Calculated properties

Cd6FeO8 (space group I4/mmm) | r2SCAN+U | magnetisation: 0.23 T
Ca4PdGa (space group C2/c) | r2SCAN | magnetisation: 0.022 T | spin polarisation at Fermi level: 6 %
orthorhombic Mo2Fe3B2 (space group Cmmm) | r2SCAN | magnetisation: 1.20 T | spin polarisation at Fermi level: 7 %
triclinic RbOs2O8 (space group P-1) | r2SCAN+rVV10 | magnetisation: 0.065 T | spin polarisation at Fermi level: 100 %
triclinic K3ZnF6 (space group P-1) | r2SCAN | magnetisation: 0.072 T | spin polarisation at Fermi level: -100 %
hexagonal Mn2Si (space group P-62m) | r2SCAN | magnetisation: 1.79 T | spin polarisation at Fermi level: -35 %